Calculated properties

[r²SCAN+rVV10] C₇H₅NO₅Sr [P-1, triclinic]: field gradient Vzz (Sr) = -5.62 ×10²¹ V/m², field gradient's asymmetry (Sr) = 0.68, quadrupole coupling size (Sr) = 41.4 MHz, highest NQR line (Sr) = 6.64 MHz, field gradient Vzz (N) = -9.04 ×10²¹ V/m², field gradient's asymmetry (N) = 0.28